DFT results

With r2SCAN+rVV10, we obtain for Fr3KH4 (space group Cmmm) an average Bader volume of Fr of 45.7 Å3, an average Bader volume of K of 25.9 Å3 and an average Bader volume of H of 20.0 Å3. Calculations on CaMn2(P2O7)2 (space group P1) with r2SCAN+U yield a hole effective mass at 7° from the normal to the ac plane of 3.1 mₑ, an effective mass of holes at 14° to the a-axis of 8.4 mₑ and an effective mass of holes at 15° to the ab-plane normal of 16 mₑ. Calculations on a (100)-oriented ZrCrP surface (space group Pnma) (top layer Zr, then Cr) with r²SCAN yield an electron work function of 3.21 eV. With GGA-PBEsol, we obtain for Cs4AuAgAs2 (space group C2/m) (remark: doubtful) a static dielectric constant of 13.5. Calculations on dinickel boride (space group P-1) with r²SCAN yield an Im ε_inter at ħω = 0.5 eV of 50, an Im ε_inter at ħω = 0.75 eV of 43, an Im ε_inter at ħω = 1 eV of 34, an Im ε_inter at ħω = 1.25 eV of 28, an Im ε_inter at ħω = 1.5 eV of 23 and an Im ε_inter at ħω = 2 eV of 18. With r2SCAN+rVV10, we obtain for SiAlON glass (24.2 at.% Si, 16.8 at.% Al, 30.1 at.% O and 28.9 at.% N) (remark: a learned potential made the glass) a harmonic heat capacity at 100 K of 0.204 kJ/(kg K), a harmonic heat capacity at 150 K of 0.363 kJ/(kg K), a harmonic heat capacity at 200 K of 0.506 kJ/(kg K), a harmonic heat capacity at 250 K of 0.629 kJ/(kg K), a harmonic heat capacity at 300 K of 0.731 kJ/(kg K) and a harmonic heat capacity at 400 K of 0.882 kJ/(kg K). With PBEsol+DMFT at 600 K with a fixed double counting, we obtain for NbMn2C2 (space group R-3m) (double counting: fixed, bands: pbesol, kelvin: 600) a magnetic-ion contribution to the states at the poorer edge of the DMFT gap (0 if there is no gap or a wide band sets it) of 0.00 %. With r²SCAN, we obtain for Na3Ca2PuO6 (space group C2/m) an electron DOS effective mass of 35 mₑ, an electron effective density of states (Nc) at 300 K of 5.1e+21 cm^-3, an energy distance to the next-lowest conduction band with the same spin orientation of 0.37 eV, a hole effective mass mh* of 23 mₑ, a density-of-states mass md* for holes of 16 mₑ and an effective valence band density of states (300 K) of 1.6e+21 cm^-3. Calculations on ZrCuGeSb (space group P4/nmm) with r²SCAN yield an elastic shear modulus of 53.6 GPa, a Young's modulus E of 138 GPa, a Poisson's ratio (μ) of 0.28, a D_calc of 7.71 g/cm3, a bulk modulus −V(∂P/∂V) of 104 GPa and a universal anisotropy index A^U of 0.47. With MS0, we obtain for Mo6InSi (space group P4/mmm) an E_f of 0.18 eV/atom. With r²SCAN, we obtain for Ca2Ag3GaAl4 (space group P-4m2) a plasma energy of 5.66 eV, a root mean square (RMS) electron velocity on the Fermi surface of 7.97 ×10⁵ m/s, a bulk resistivity × electron mean free path of 12.5 ×10⁻¹⁶ Ω m², a lowest free-carrier plasma energy of 4.81 eV, a maximum plasma frequency of 6.04 eV and a ρλ product along the best axis of 10.8 ×10⁻¹⁶ Ω m². With r²SCAN, we obtain for YAB (yttrium aluminum borate) (space group R32) (for T = 300 K) a median free path of the heat carriers of 19 nm, a κ-weighted median phonon speed of 3.6 km s⁻¹ and a κ-weighted median phonon relaxation time of 5.4 ps. Calculations on a random alloy of Ru0.5Ti0.5O2 (space group P42/mnm) with r²SCAN yield an E_f of -2.22 eV/atom. Calculations on Sc7SiS5 (space group Cmcm) with r²SCAN yield a D_calc of 3.48 g/cm3, an energy relative to competing phases of 15 meV atom⁻¹, a cohesive energy of 5.45 eV/atom and a DOS at the Fermi level of 0.63 per eV per atom. Calculations on Sr2CuAuAs2 (space group P-6m2) with r²SCAN yield a 400–700 nm absorption cross section per volume of a sphere in water in the small-particle limit of 11 μm²/μm³ and a 700–1350 nm absorption cross section per volume of a sphere in water in the small-particle limit of 2.0 μm²/μm³. With r2SCAN+rVV10 with HSE06 band edges, we obtain for Sb on In's site in InAl4Sb5 (space group Imm2) a ZPL position for electron capture by a center of charge +1 of 0.92 eV, a Franck–Condon shift for electron capture at charge +1 of 0.12 eV, an average phonon energy ⟨ħω⟩ for electron trapping at a defect of charge +1 of 23 meV, a lower bound on the electron–phonon coupling strength (Huang–Rhys S) for electron capture at defect charge +1 of 5.1, a classical energy barrier to non-radiative electron capture by the defect in charge state +1 of 1.38 eV and a luminescence peak if a centre of charge +1 captures an electron radiatively of 0.81 eV. Calculations on MgCr2O4 (space group Cmcm) with r2SCAN+U yield a second-order elastic constant C11 of 401 GPa, a second-order elastic constant C12 of 109 GPa, a second-order elastic constant C13 of 71.0 GPa, a second-order elastic constant C22 of 389 GPa, a second-order elastic constant C23 of 145 GPa and a second-order elastic constant C33 of 385 GPa. With r²SCAN, we obtain for Sc6RuPd (space group I4/mmm) a minimum scandium–palladium bond distance d_min of 2.80 Å, a minimum scandium–ruthenium bond distance d_min of 2.80 Å and a minimum Sc–Sc interatomic distance of 3.11 Å. Experimentally, Pb3O2(SO4) (P21/m) has a density of 7.63 g/cm³ (β, monoclinic, calculated from X-ray cell). Calculations on alpha-dibasic lead sulfate with r2SCAN+rVV10 yield a D_calc of 7.77 g/cm3. Calculations on negative charge carriers (e⁻) in tritin tetroxide (space group P21/c) with HSE06 with spin–orbit coupling yield a maximum S²σ/τ at 300 K of 7.3 ×10¹⁰ W/(m K² s), a maximum S²σ/τ at 600 K of 18 ×10¹⁰ W/(m K² s) and a maximum S²σ/τ at 900 K of 29 ×10¹⁰ W/(m K² s). With r2SCAN+rVV10 with HSE06 band edges, we obtain for P63/mmc LaSeF(10-10) on top of F-43m ZnSe(110) a VBO (LaSeF − ZnSe) of 0.09 eV and a CBO (LaSeF − ZnSe) of 0.20 eV. With r2SCAN+rVV10, we obtain for Sn3Te4 (space group P21/c) an E_f of -0.17 eV/atom. With r²SCAN, we obtain for CaPtTeO6 (space group P312) a maximum longitudinal piezoelectric modulus e of 0.22 C m⁻², a maximum longitudinal piezoelectric strain coefficient of 1.8 pC/N, a largest shear piezoelectric strain coefficient of 3.7 pC/N, an abs(dh) of 0.0 pC/N, a maximum longitudinal piezoelectric voltage coefficient g33* of 19.9 mV m/N and a max. coupling kt² of 0.2 %. Calculations on a neutral La interstitial in La2Zn2In (space group P4/mbm) (30-atom cell) with WC yield a N(E) within ~0.4 eV of EF of 0.820 states/eV per atom. With GGA-PBEsol, we obtain for BeMg3S4 (space group I-42m) a calculated Eg^dir of 3.356 eV. With HSE, we obtain for a W-on-Sr antisite defect (W_Sr) in scheelite-type strontium tungstate a (3+/4+) charge transition level above the VBM of 1.33 eV, a (3+/4+) charge transition level below the CBM of 4.72 eV, a (2+/3+) charge transition level above the VBM of 2.56 eV, a (2+/3+) charge transition level below the CBM of 3.49 eV, a (1+/2+) charge transition level above the VBM of 3.10 eV and a (1+/2+) charge transition level below the CBM of 2.95 eV. With r²SCAN, we obtain for BaAgAu2Ga (space group I-4m2) a second-order elastic constant C11 of 79.9 GPa, a second-order elastic constant C12 of 52.4 GPa, a second-order elastic constant C13 of 63.0 GPa, a second-order elastic constant C33 of 85.9 GPa, a second-order elastic constant C44 of 16.7 GPa and a second-order elastic constant C66 of 9.3 GPa. With r2SCAN+rVV10 with HSE06 band edges, we obtain for F substituting for O (F_O) in BiCuO2 (space group P21/m) (Wyck. 2e, frac. coords 0.12 0.25 0.7, defect's lowest-energy growth limit) a formation energy for EF in the middle of the band gap of 0.68 eV. With r2SCAN0, we obtain for KY3F10 (space group Fm-3m) a static dielectric constant of 9.0. Calculations on Ta2Ni (space group Fmmm) with r²SCAN yield a ρλ product along the least favorable axis of 12.3 ×10⁻¹⁶ Ω m². Calculations on L10 AuAg with rSCAN yield a N(E) within ~0.2 eV of EF of 0.282 states/eV per atom and a Fermi velocity averaged over the Fermi surface of 12.89 10⁵ m/s. With r2SCAN+U, we obtain for a (111)-oriented double perovskite Ba2CoWO6 surface (top layer a half-occupied layer of Co, then BaO3) a surface energy γ of 1.04 J/m2.